Within r²SCAN, Li4TeO5 (P-1) is found to have a magnetic moment of 0.00 μB per formula unit.
Within r²SCAN, Ag$_6$Ni$_5$O$_8$ (P2/m) (remark: the magnetic order is undecided) is found to have a net magnetic moment of 1.59 μB/formula unit.
Within PBEsol, CoPt (Pm$\bar{3}$m) (remark: another spin order may be lower) is found to have a total spin moment per formula unit of 2.25 μB.
Within LDA, Co3Al (Pmmn) is found to have a total spin moment of 3.35 μB/formula unit.
CMgN$_3$ScTi$_2$ (P4/mmm) was studied in r²SCAN, where its M$_{tot}$ equals 0.00 μB per formula unit.
BaI$_4$Pb (C2/m) was studied in r²SCAN+rVV10, where its total magnetic moment equals 0.00 μB/formula unit.
Within revPBE, ClHNi$_4$ (P2/m) (remark: another spin order may be lower) is found to have a M$_{tot}$ of 2.33 μB per formula unit.
Within HSE06, Na$_2$S$_2$Sr (P$\bar{3}$m1) is found to have a magnetic moment of 0.00 μB/formula unit.
CaAgTlIn (Pnma) was studied in r²SCAN, where its magnetic moment equals 0.00 μB/formula unit.
CeCoIn$_5$ (P4/mmm) was studied in HSE06+D3 (remark: in its own antiferromagnetic order), where its magnetic moment equals 0.00 μB per formula unit.
Sb$_2$V$_3$ (Pna2$_1$) was studied in r²SCAN+rVV10, where its net moment equals 0.00 μB/formula unit.
HfPtGa (Pnma) was studied in r²SCAN, where its total magnetization per formula unit equals 0.00 μ_B.
Within r²SCAN, Sc4Ir3In (P4/mmm) is found to have a magnetic moment per formula unit of 0.12 μB.
Zr2B2C (R-3m) was studied in r²SCAN, where its total magnetic moment equals 0.00 μB per formula unit.
Within r²SCAN, CoMnNi$_3$Pt$_3$ (P$\bar{4}$m2) (remark: another spin order may be lower) is found to have a magnetic moment per formula unit of 1.46 μB.
antiperovskite Mn3PtN (Pm-3m) was studied in r²SCAN, where its magnetic moment equals 0.00 μB per formula unit.
N$_5$NiZr$_4$ (I4/m) was studied in LDA (VWN) (remark: another spin order may be lower), where its net moment per formula unit equals 1.21 μB.
Al$_2$GaNi (P4$_2$/mnm) was studied in PBE, where its net moment equals 0.00 μB/formula unit.
AlLiS$_4$Zn$_2$ (Pmn2$_1$) was studied in HSE06, where its M$_{tot}$ equals 0.00 μB per formula unit.
CoGaW$_2$ (Fm$\bar{3}$m) was studied in PBE (remark: doubtful; another spin order may be lower), where its total spin moment equals 1.13 μB per formula unit.
Within rev-vdW-DF2, BiIrS$_3$ (R$\bar{3}$) is found to have a total magnetization per formula unit of 0.00 μ_B.
KTaMoO6 (Pnma) was studied in HSE06, where its magnetic moment per formula unit equals 0.00 μB.
CaPd2Si (Pnma) was studied in r²SCAN, where its total spin moment equals 0.00 μB/formula unit.
Sc5As2Se (Pnma) was studied in r²SCAN, where its total spin moment per formula unit equals 0.00 μB.